First-principles data

Compound, Symmetry, System, Functional, Remark, Result
a-Zr16.67Si16.67O66.67, -, "N_O, mean value for the sites sampled", r²SCAN, the same calculation in HSE06 failed its lab check; a learned potential made the glass, (+/0) level relative to the valence band maximum 1.06 eV; (0/-) level relative to the valence band maximum 1.41 eV; (+/-) level relative to the valence band maximum 1.24 eV
wurtzite GaN, P63mc, Al on Ga's site next to Zn on Ga's site, HSE, -, (0/-) level relative to the valence band maximum 0.32 eV; (0/-) level's depth below the conduction band minimum 2.87 eV
LiNbO3-type ZnTiO3, No. 161, Al_Ti, r²SCAN with HSE06 band edges, further charges may be stable, (0/-) level relative to the valence band maximum 0.64 eV; (0/-) level's depth below the conduction band minimum 3.93 eV
GaPoBr, P21/c, Mg on Ga's site, HSE, further charges may be stable, (0/-) level relative to the valence band maximum 0.64 eV; (0/-) level's depth below the conduction band minimum 1.55 eV